Calculated properties

At the r²SCAN level, CaGe(SO4)3 in R3c (at 300 K) shows a constant-volume volumetric heat capacity ρc_v of 1.96 MJ/(m³ K).
At the r²SCAN level, orthorhombic CaB$_5$O$_7$F$_3$ in Cmc2$_1$, no. 36 (at 300 K) shows a constant-volume volumetric heat capacity ρc_v of 2.21 MJ/(m³ K).
At the r²SCAN level, tetragonal Ni$_2$WC$_8$N$_8$ in I4/mcm, no. 140 (at 300 K) shows a constant-volume volumetric heat capacity ρc_v of 1.42 MJ/(m³ K).
At the r²SCAN level, rhombohedral TlZr$_2$P$_3$O$_{12}$ in R$\bar{3}$c, no. 167 (at 300 K) shows a constant-volume volumetric heat capacity ρc_v of 1.87 MJ/(m³ K).